Computed values

Formula; Theory; Computed energy gap of the top layer [eV]
WSi2N4/Bi2Se3 heterobilayer; HSE06 with r²SCAN's spin-orbit shift; 2.73